Ba$_{2}$EuI$_{6}$ (barium europium iodide) (P$\bar{6}$2m) | r2SCAN+rVV10 | electron mass (in the ab plane): 0.53 m_e | electron mass (along c): 0.45 m_e